Formula  Space group  Case  Theory  Remark  Result
YVO4(110)–Ni(111) interface  -  -  r2SCAN+rVV10 with HSE06 band edges  -  electron barrier height 0.442 eV
orthorhombic Au3Cu4Pd  Pmma  -  r²SCAN  -  D(EF) with spin-orbit interaction 0.27 per eV per atom
orthorhombic AlFeTi  Pnma  -  r2SCAN+SOC  -  theoretical maximum energy product 13 kJ/m³; spin magnetization 0.26 T
Ni2AlZr2N5  P1  -  r²SCAN  -  largest atomic magnetic moment 1.51 Bohr magnetons; μ_0M_s 0.11 T; E(lowest non-FM order) − E(FM) -149 meV per magnetic atom
K2LaNb5O15  P4/mbm  -3.6% biaxial strain in the (001) plane, other dimensions held  r²SCAN  -  calculated smallest direct gap 2.691 eV
rhombohedral ScTlTe2  R-3m  -  HSE  -  volume 31.8 Å³ per atom
orthorhombic Al3Cu2CoZrHf2  Amm2  -  r²SCAN  -  absorption cross section per unit volume of a small sphere in water from 400 to 700 nm 14 μm²/μm³; absorption cross section per unit volume of a small sphere in water from 700 to 1350 nm 5.2 μm²/μm³
orthorhombic FeMgB4  Cmmm  -  r²SCAN  -  Vzz(Mg) 0.32 ×10²¹ V/m²; asymmetry parameter of the electric field gradient at Mg 0.06; abs(CQ) for Mg 1.52 MHz; highest nuclear quadrupole resonance frequency of magnesium 0.455 MHz; Vzz(Fe) -3.81 ×10²¹ V/m²; asymmetry parameter of the electric field gradient at Fe 0.83
crystalline Cd3Al electrode on a-Al2O3  -  -  r²SCAN  a learned potential made the glass; this method failed its lab check  Φm,eff 3.582 eV
tetragonal Zn2Rh2La  I4/mmm  -  r²SCAN  -  Vzz(La) -10.1 ×10²¹ V/m²; asymmetry parameter of the electric field gradient at La 0.00; abs(CQ) for La 50.5 MHz; highest nuclear quadrupole resonance frequency of lanthanum 10.8 MHz; Vzz(Rh) 7.03 ×10²¹ V/m²; asymmetry parameter of the electric field gradient at Rh 0.00
perovskite calcium hafnate  -  -  r²SCAN  -  elastic tensor component C44 90.9 GPa; elastic tensor component C55 109 GPa; elastic tensor component C66 103 GPa
Zr4V5  I4/mmm  -  r2SCAN+D3(BJ)  doubtful: it includes the strain energy of another functional's geometry  formation enthalpy 0.17 eV atom⁻¹